Simulation summary

[r2SCAN + spin-orbit coupling] KHgSb (space group P6_3/mmc), electrons as charge carriers (remark: The undoped crystal's own electrons and holes change the coefficient by 10 μV/K or more up to 10¹⁸ per cm³ at 300 K, up to 10¹⁹ at 600 K and up to 10¹⁹ at 900 K, and the second set's often at heavier doping and lower temperature too. Those values hang on the gap, and on giving electrons and holes the same relaxation time. r2SCAN usually makes a gap too narrow. HSE06 gives these bands a gap of 0.29 eV): thermoelectric power (TEP) at 600 K with doping of 1e+18 per cubic centimetre = -126 uV/K, thermoelectric power (TEP) at 600 K with doping of 1e+19 per cubic centimetre = -172 uV/K, thermoelectric power (TEP) at 600 K with doping of 1e+20 per cubic centimetre = -87 uV/K
[HSE06 + spin-orbit coupling] SrZnAs2O7 (space group P2_1/c), hole transport (remark: The holes are so heavy that they may hop rather than move in bands, which the calculation assumes): thermoelectric power (TEP) at 600 K with doping of 1e+18 per cubic centimetre = 812 uV/K, thermoelectric power (TEP) at 600 K with doping of 1e+19 per cubic centimetre = 614 uV/K, thermoelectric power (TEP) at 600 K with doping of 1e+20 per cubic centimetre = 415 uV/K, thermoelectric power (TEP) at 600 K with doping of 1e+21 per cubic centimetre = 217 uV/K
[r2SCAN + spin-orbit coupling] Ag3SiF7 (space group Cm), electrons as charge carriers: thermoelectric power (TEP) at 600 K with doping of 1e+18 per cubic centimetre = -521 uV/K, thermoelectric power (TEP) at 600 K with doping of 1e+19 per cubic centimetre = -324 uV/K, thermoelectric power (TEP) at 600 K with doping of 1e+20 per cubic centimetre = -145 uV/K
[HSE06 + spin-orbit coupling] Ba3Si6O9N4 (space group P3), electrons as charge carriers: thermoelectric power (TEP) at 600 K with doping of 1e+18 per cubic centimetre = -478 uV/K, thermoelectric power (TEP) at 600 K with doping of 1e+19 per cubic centimetre = -283 uV/K, thermoelectric power (TEP) at 600 K with doping of 1e+20 per cubic centimetre = -112 uV/K